Formula & Symmetry & Method & Remark & Result \\
\hline
Ga2PAs & P3m1 & r²SCAN & - & unit cell volume 85.85 Å³; number of formula units Z 1; volume per atom 21.46 Å³ \\
Cu2HgSiS2Se2 & P1 & PET-OMat-S (machine-learned potential) & - & cell volume 170.7 Å³; number of formula units Z 1 \\
Ru3Co2Al5 & P4/mmm & mBEEF & - & unit cell volume (Z = 1) 123.9 Å³ \\
TiNi3GeSi3 & Pm & r²SCAN & - & cell volume V 105.3 Å³; number of formula units Z 1 \\
KLaTe4 & P4/nbm & PBEsol & - & volume of the unit cell (12 atoms) 419.2 Å³ \\
Mn2O(BO3) & P21/c & r2SCAN+U & - & unit cell volume (Z = 4) 288.7 Å³ \\
CdHg4SeTe4 & Imm2 & r²SCAN & - & volume of the conventional unit cell 684.4 Å³; number of atoms in the cell 20 \\
hexagonal molybdenum phosphide & - & r²SCAN & - & volume of the unit cell (2 atoms) 28.84 Å³ \\
Zr4Se3S & I4mm & GFN1-xTB (tight binding) & doubtful: it relaxed to a cell whose proportions differ from the given one's by over 8% & volume of the conventional unit cell 343.4 Å³; number of formula units Z 2 \\
CaGeSi & P2/m & r²SCAN & - & cell volume V 138.7 Å³; number of atoms in the cell 6 \\
C14 Laves phase TiFe2 & P63/mmc & EAM (force field) & - & unit cell volume 159.2 Å³; number of atoms in the cell 12 \\
Ca2AgIn & P4/mmm & r²SCAN & - & unit cell volume (4 atoms) 107.1 Å³ \\